Simulation summary

NaScW2O8 (P-3m1) by MS0 → cell volume V (Z = 1) 189.0 Å³, volume per atom 15.75 Å³